Computed values

Formula  Symmetry  System  Method  Third-order anharmonic force in classically sampled thermal configurations as a percent of the harmonic force  100 × τ_4ph⁻¹/τ_total⁻¹ for heat-carrying modes  Wigner coherence term as a percentage of total κ_L
monoclinic RhLiS₄  P2₁/c  temperature: 600 K  r²SCAN  21  9  3
NaMnP  P4/nmm  at 300 K  r²SCAN  19  8  2
BaSrMnS3  Pnma  at 600 K  r2SCAN+rVV10  28  14  23
orthorhombic Sn₂CaO₃  Pnma  temperature: 300 K  r2SCAN+rVV10  20  7  3
rhombohedral MnZrB₂O₆  R3̄  temperature: 600 K  r2SCAN+U  19  11  14
orthorhombic Mn₂CaPN  Cmcm  temperature: 300 K  r²SCAN  17  4  2